Computed values

With DFT-r2SCAN, we obtain for CsSiF5 (space group Imm2) a formation energy of -3.4 eV per atom.
Calculations on Ge4Si (space group P41212) with DFT-r2SCAN yield a formation energy of 0.1 eV per atom.